orthorhombic YSc2O4 (space group #63) by r2SCAN meta-GGA → unit cell volume (28 atoms) 331.8 Å³, volume per atom 11.85 Å³
B2 potassium iodide by PW91 → unit cell volume (2 atoms) 81.26 Å³
monoclinic tristrontium dinitride (Sr3N2) (space group #12) by PET-MAD-S 1.6 (machine-learned potential) → unit cell volume (Z = 6) 637.4 Å³
HfPtSn (space group F-43m) by vdW-DF-cx → unit cell volume (12 atoms) 251.9 Å³
rhombohedral Li4Cd2PbSn (space group #166) by SevenNet-l3i5 (machine-learned potential) → unit cell volume (hexagonal axes, Z = 3) 470.3 Å³, volume per atom 19.59 Å³
Co2B (space group Fddd) by SevenNet-l3i5 (machine-learned potential) → unit cell volume 419.1 Å³, number of formula units Z 16
rhombohedral Li6AuIn (space group #166) by r²SCAN+rVV10 → unit cell volume (hexagonal axes) 399.6 Å³, number of atoms in the cell 24
tetragonal thorium oxide sulfide (ThOS) (space group #129) by r2SCAN meta-GGA → unit cell volume (Z = 2) 107.2 Å³